{"compound": "monoclinic Ni1 Pt1 Zn3", "space_group": "C2/c", "method": "r²SCAN", "n(Ni 3d) per atom summed over filled states": 9.1, "centre of gravity of the occupied Ni 3d states with respect to the Fermi energy [eV]": -1.52, "n(Pt 5d) per atom summed over filled states": 9.3, "centre of gravity of the occupied Pt 5d states with respect to the Fermi energy [eV]": -3.69, "n(Zn 3d) per atom summed over filled states": 10, "centre of gravity of the occupied Zn 3d states with respect to the Fermi energy [eV]": -7.60}
{"compound": "hexagonal LiPd(0001)/monoclinic Ag2SiS3(001) interface", "method": "r²SCAN+rVV10", "minimum atom–atom distance between film and substrate [Å]": 2.21, "potential step due to the interface dipole [eV]": 0.26}
{"compound": "trigonal Cd1 Pb5 Se3 Te3", "space_group": "P3m1", "system": "(11-20) plane strained biaxially by -3%", "method": "PET-MAD-S 1.6 (machine-learned potential)", "E(ε) − E(0) [meV/atom]": 11.21, "mean in-plane stress σ∥ (positive = tensile) [GPa]": -2.064}
{"compound": "CaPt4P2", "space_group": "P42/mnm", "method": "r²SCAN", "R(450 nm) [%]": 44, "R(550 nm) [%]": 54, "R(633 nm) [%]": 57, "R(650 nm) [%]": 58}
{"compound": "W2NiPt", "space_group": "Pmm2", "system": "at 2 GPa", "method": "r²SCAN+SOC", "electronic DOS in a window of about ±0.2 eV centered on the Fermi energy [states/eV per atom]": 0.650, "mean Fermi speed [10⁵ m/s]": 3.707}
{"compound": "cubic Ga1 Nb1 Pt1", "space_group": "F-43m", "system": "uniaxial strain ε = +1% along [001]", "method": "r²SCAN", "E(ε) − E(0) [meV/atom]": 0.727, "σ (uniaxial, tension positive) [GPa]": 1.375}
{"compound": "SrSnZr2O6", "space_group": "R3", "system": "at 4 GPa", "method": "r²SCAN", "mean atomic volume [Å3/atom]": 14.1}
{"compound": "GaAl2As2Sb", "space_group": "Imm2", "system": "+1.2% biaxial strain in the (010) plane", "method": "LDA", "E(ε) − E(0) [meV/atom]": 2.815, "mean in-plane stress σ∥ (positive = tensile) [GPa]": 1.667}
{"compound": "monoclinic Mo2 Nb2 Ti3", "space_group": "C2/m", "method": "r²SCAN", "remark": "metallic, and in good metals electrons carry most of the heat", "ratio of bulk to shear moduli (K/G)": 4.51, "longitudinal wave speed cL [km/s]": 5.33, "shear sound velocity [km/s]": 2.21, "Debye-averaged speed of sound [km/s]": 2.50, "θ_Debye [K]": 291, "minimum lattice thermal conductivity κ_min [W/(m K)]": 0.83}
{"compound": "tetragonal O1 Sb2 Sr4", "space_group": "I4mm", "system": "uniaxial strain ε = -2% along [001]", "method": "GGA-PBEsol", "lowest zone-center optical phonon frequency (negative if imaginary) [cm⁻¹]": 44.06}
{"compound": "orthorhombic Ga(001)/GaSe(0001) (P-6m2) interface", "method": "r²SCAN+rVV10", "minimum atom–atom distance between film and substrate [Å]": 3.13, "potential step due to the interface dipole [eV]": 0.09}
{"compound": "MnIr3Al4", "space_group": "Pmmm", "method": "r²SCAN", "d(log moment)/d(log volume)": 1.71, "incompressibility K [GPa]": 192}